Computed values

SevenNet-0 (machine-learned potential) run on monoclinic YIn2GaN4 [No. 6] finished: unit-cell volume = 124.1 Å³, number of atoms in the cell = 8